Calculated properties

MgAu4Ga (Cmmm); r2SCAN; unit cell volume 205.8 Å³; number of atoms in the cell 12
CNCl (Pmmn); r2SCAN; unit cell volume 126.0 Å³; number of atoms in the cell 6
Fe3RuZn12 (Amm2); PBEsol (remark: not the ground state); unit cell volume (Z = 2) 408.6 Å³
La2Ni4AgGe3 (P-4m2); r2SCAN; unit cell volume (Z = 1) 174.3 Å³
InAg2Sb (R-3m); MS0; unit cell volume (hexagonal axes) 260.3 Å³; number of atoms in the cell 12; volume per atom 21.69 Å³
CdWN2 (P63/mmc); r2SCAN+SOC; unit cell volume 90.50 Å³; number of formula units Z 2; volume per atom 11.31 Å³
TlCuSc2S4 (Cmcm); r2SCAN; unit cell volume (Z = 4) 655.7 Å³
LaCoPoO6 (P312); PET-MAD-S 1.6 (machine-learned potential); unit cell volume (9 atoms) 122.5 Å³
Y2Ag2SeSTe2 (Cm); PBEsol; unit cell volume 406.3 Å³; number of formula units Z 2
Na2ClBr (R-3m); r2SCAN; unit cell volume (hexagonal axes) 287.6 Å³; number of formula units Z 3
YTaBr7Cl (P1); PET-OMat-S+D3(BJ) (machine-learned potential); unit cell volume (10 atoms) 321.3 Å³; volume per atom 32.13 Å³
TlInNpCl6 (P4_2nm); r2SCAN+U; unit cell volume (18 atoms) 658.1 Å³
RbCoO2 (I-42d); r2SCAN+rVV10; unit cell volume (16 atoms) 248.8 Å³; volume per atom 15.55 Å³
MgTi2O4 (Fd-3m); SevenNet-l3i5 (machine-learned potential); unit cell volume 623.0 Å³; number of formula units Z 8
CaSe2 (C2/c); optB88-vdW; unit cell volume (Z = 4) 312.3 Å³; volume per atom 26.02 Å³
ordered Cd0.25Hg0.75S0.25Te0.75 (Amm2); r2SCAN; unit cell volume (16 atoms) 526.0 Å³